Calculated properties

| compound | symmetry | functional | remark | result |
|---|---|---|---|---|
| PrClF2 | P21/m | r2SCAN+rVV10 | 4f moments left out | net moment 0.00 μB/formula unit |
| hexagonal Al<sub>15</sub>C<sub>16</sub>WZr<sub>32</sub> | P6<sub>3</sub>/mmc | r2SCAN | the magnetic order is undecided | total magnetic moment 0.99 μB per formula unit |
| tetragonal MoO<sub>8</sub>Ta<sub>3</sub> | I4/mmm | r2SCAN+D3(BJ)-ATM | another spin order may be lower | net magnetic moment 5.00 μB/formula unit |
| cubic O<sub>3</sub>PbTi | Pm-3m | r2SCAN+rVV10 | - | magnetic moment per formula unit 0.00 μB |